Simulation summary

Calculations on LiBaP (space group P63/mmc) with TPSS yield a cell volume V of 152.1 Å³, a number of atoms in the cell of 6 and a volume per atom of 25.35 Å³.
Calculations on cubic BAs with r²SCAN+rVV10 yield a conventional cell volume of 108.9 Å³ and a number of atoms in the cell of 8.